DFT results

| Crystal | Space group | Method | Result |
|---|---|---|---|
| monoclinic CsRh5S8 | C2/m | r²SCAN | principal component of the electric field gradient at the cesium site -8.40 ×10²¹ V/m²; EFG asymmetry (Cs) 0.82; Cs NQCC (absolute value) 0.696 MHz; highest pure quadrupole resonance frequency of cesium 0.138 MHz |
| monoclinic Ba2Ho(BO3)2Cl | P2_1/m | r²SCAN | principal component of the electric field gradient at the chlorine site -1.34 ×10²¹ V/m²; EFG asymmetry (Cl) 0.76; Cl NQCC (absolute value) 2.65 MHz; highest pure quadrupole resonance frequency of chlorine 1.45 MHz |
| orthorhombic La3Cu2Al3 | Cmcm | r²SCAN | principal component of the electric field gradient at the copper site 2.23 ×10²¹ V/m²; EFG asymmetry (Cu) 0.28; Cu NQCC (absolute value) 11.9 MHz; highest pure quadrupole resonance frequency of copper 6.01 MHz |
| orthorhombic Ba2CaWN4 | Pbca | r²SCAN | principal component of the electric field gradient at the calcium site 3.03 ×10²¹ V/m²; EFG asymmetry (Ca) 0.79; Ca NQCC (absolute value) 2.99 MHz; highest pure quadrupole resonance frequency of calcium 0.597 MHz; principal component of the electric field gradient at the tungsten site -10.2 ×10²¹ V/m²; EFG asymmetry (W) 0.62 |
| CaMgSnAs2 | Cmc21 | r²SCAN+rVV10 | principal component of the electric field gradient at the calcium site 1.93 ×10²¹ V/m²; EFG asymmetry (Ca) 0.04; Ca NQCC (absolute value) 1.91 MHz; highest pure quadrupole resonance frequency of calcium 0.409 MHz; principal component of the electric field gradient at the magnesium site 0.24 ×10²¹ V/m²; EFG asymmetry (Mg) 0.99 |
| GdFeB4 | Pbam | r²SCAN | principal component of the electric field gradient at the gadolinium site -3.73 ×10²¹ V/m²; EFG asymmetry (Gd) 0.05; Gd NQCC (absolute value) 114 MHz; highest pure quadrupole resonance frequency of gadolinium 57.3 MHz; principal component of the electric field gradient at the iron site -1.20 ×10²¹ V/m²; EFG asymmetry (Fe) 0.29 |
| cubic CaCu4In | F-43m | r²SCAN | principal component of the electric field gradient at the calcium site 0.00 ×10²¹ V/m²; principal component of the electric field gradient at the copper site -5.01 ×10²¹ V/m²; EFG asymmetry (Cu) 0.00; Cu NQCC (absolute value) 26.7 MHz; highest pure quadrupole resonance frequency of copper 13.3 MHz; principal component of the electric field gradient at the indium site 0.00 ×10²¹ V/m² |
| benitoite-type BaTiGe3O9 | - | r²SCAN | principal component of the electric field gradient at the barium site 13.5 ×10²¹ V/m²; EFG asymmetry (Ba) 0.00; Ba NQCC (absolute value) 76.8 MHz; highest pure quadrupole resonance frequency of barium 38.4 MHz; principal component of the electric field gradient at the titanium site -0.37 ×10²¹ V/m²; EFG asymmetry (Ti) 0.00 |
| monoclinic AgTa4Se6S2 | C2/m | r²SCAN+rVV10 | principal component of the electric field gradient at the silver site -2.96 ×10²¹ V/m²; EFG asymmetry (Ag) 0.01; principal component of the electric field gradient at the sulfur site -1.79 ×10²¹ V/m²; EFG asymmetry (S) 0.22; S NQCC (absolute value) 3.00 MHz; highest pure quadrupole resonance frequency of sulfur 1.51 MHz |
| monoclinic Tl3Pu2ZrTe6 | C2/m | r²SCAN+rVV10 | principal component of the electric field gradient at the zirconium site -2.77 ×10²¹ V/m²; EFG asymmetry (Zr) 0.49; Zr NQCC (absolute value) 11.8 MHz; highest pure quadrupole resonance frequency of zirconium 3.39 MHz |
| monoclinic C24H10N2Na2O18Zn4 | C2/m | r²SCAN+rVV10 | principal component of the electric field gradient at the sodium site 1.20 ×10²¹ V/m²; EFG asymmetry (Na) 0.01; Na NQCC (absolute value) 3.02 MHz; highest pure quadrupole resonance frequency of sodium 1.51 MHz; principal component of the electric field gradient at the zinc site -3.47 ×10²¹ V/m²; EFG asymmetry (Zn) 0.13 |
| orthorhombic V3Rh2Pd3 | Immm | r²SCAN | principal component of the electric field gradient at the rhodium site -1.52 ×10²¹ V/m²; EFG asymmetry (Rh) 0.38 |
| CaAu2Ga3 | C2/m | r²SCAN | principal component of the electric field gradient at the calcium site 1.45 ×10²¹ V/m²; EFG asymmetry (Ca) 0.47; Ca NQCC (absolute value) 1.43 MHz; highest pure quadrupole resonance frequency of calcium 0.300 MHz |
| YCo2Ga3 | Cmcm | r²SCAN | principal component of the electric field gradient at the yttrium site -5.63 ×10²¹ V/m²; EFG asymmetry (Y) 0.11; principal component of the electric field gradient at the cobalt site 2.73 ×10²¹ V/m²; EFG asymmetry (Co) 0.50; Co NQCC (absolute value) 27.8 MHz; highest pure quadrupole resonance frequency of cobalt 5.80 MHz |
| rhombohedral RbScIn2Br6 | R-3 | r²SCAN+rVV10 | principal component of the electric field gradient at the bromine site -9.13 ×10²¹ V/m²; EFG asymmetry (Br) 0.91; Br NQCC (absolute value) 68.2 MHz; highest pure quadrupole resonance frequency of bromine 38.5 MHz |
| Ba2Pd6GaAs | R-3m | r²SCAN | principal component of the electric field gradient at the barium site -5.18 ×10²¹ V/m²; EFG asymmetry (Ba) 0.00; Ba NQCC (absolute value) 29.6 MHz; highest pure quadrupole resonance frequency of barium 14.8 MHz; principal component of the electric field gradient at the gallium site -15.8 ×10²¹ V/m²; EFG asymmetry (Ga) 0.00 |
| tetragonal Cu2InAlSe4 | I-4 | r²SCAN | principal component of the electric field gradient at the indium site -1.29 ×10²¹ V/m²; EFG asymmetry (In) 0.00; In NQCC (absolute value) 24.1 MHz; highest pure quadrupole resonance frequency of indium 4.01 MHz; principal component of the electric field gradient at the aluminum site 0.17 ×10²¹ V/m²; EFG asymmetry (Al) 0.00 |
| rhombohedral Na4LiPa3Se8 | R-3m | r²SCAN+rVV10 | principal component of the electric field gradient at the lithium site 0.01 ×10²¹ V/m² |
| RbSnBr2F | P21/m | r²SCAN+rVV10 | principal component of the electric field gradient at the fluorine site 8.70 ×10²¹ V/m²; EFG asymmetry (F) 0.04 |
| tetragonal CaPb4Te5 | I4/mmm | r²SCAN+rVV10 | principal component of the electric field gradient at the calcium site -0.26 ×10²¹ V/m²; EFG asymmetry (Ca) 0.00; Ca NQCC (absolute value) 0.255 MHz; highest pure quadrupole resonance frequency of calcium 0.055 MHz |
| monoclinic RhSbO4 | P2_1/c | r²SCAN | principal component of the electric field gradient at the rhodium site 7.19 ×10²¹ V/m²; EFG asymmetry (Rh) 0.43; principal component of the electric field gradient at the antimony site -11.8 ×10²¹ V/m²; EFG asymmetry (Sb) 0.12; Sb NQCC (absolute value) 155 MHz; highest pure quadrupole resonance frequency of antimony 46.5 MHz |
| rhombohedral K3La3CeSe8 | R-3m | r²SCAN+rVV10 | principal component of the electric field gradient at the potassium site -1.01 ×10²¹ V/m²; EFG asymmetry (K) 0.08; K NQCC (absolute value) 1.47 MHz; highest pure quadrupole resonance frequency of potassium 0.736 MHz; principal component of the electric field gradient at the lanthanum site 5.49 ×10²¹ V/m²; EFG asymmetry (La) 0.31 |
| monoclinic LiN3O4·2H2O | C2/c | r²SCAN+rVV10 | principal component of the electric field gradient at the lithium site 0.078 ×10²¹ V/m²; EFG asymmetry (Li) 0.05; Li NQCC (absolute value) 0.076 MHz; highest pure quadrupole resonance frequency of lithium 0.038 MHz |
| orthorhombic C8H24AuIP2 | Cmcm | r²SCAN+rVV10 | principal component of the electric field gradient at the phosphorus site -4.85 ×10²¹ V/m²; EFG asymmetry (P) 0.17; principal component of the electric field gradient at the iodine site -1.78 ×10²¹ V/m²; EFG asymmetry (I) 0.54; I NQCC (absolute value) 29.6 MHz; highest pure quadrupole resonance frequency of iodine 8.44 MHz |